Bi3CsLa6 in I4/mmm was studied in DFT (PBE), where its volume of the unit cell equals 1634 Å³, its number of atoms in the cell equals 40 and its volume per atom equals 40.86 Å³.

Within r2SCAN meta-GGA, C7ScY12 in R-3 is found to have a volume of the unit cell (hexagonal axes) of 1301 Å³ and a number of formula units Z of 3.

Within MACE-MPA-0 (machine-learned potential), CoPd3Ge2Si2 in Pm is found to have a volume of the unit cell (8 atoms) of 117.6 Å³ and a volume per atom of 14.70 Å³.

Within r²SCANh, O48Sb15TaW8 in P1 is found to have a volume of the unit cell of 1013 Å³ and a number of atoms in the cell of 72.

Within PET-OMAD-S (machine-learned potential), BiLiSn3Te5 in R3m is found to have a volume of the unit cell (hexagonal axes, Z = 3) of 903.7 Å³.

Within DFT (PBEsol), A15 SbV3 is found to have a volume of the unit cell (Z = 2) of 115.6 Å³.

AgCu4 in C2/m was studied in r2SCAN meta-GGA, where its volume of the unit cell (Z = 2) equals 127.0 Å³ and its volume per atom equals 12.70 Å³.

Within rVV10, BeS in R-3m is found to have a volume of the unit cell (hexagonal axes, Z = 6) of 190.2 Å³ and a volume per atom of 15.85 Å³.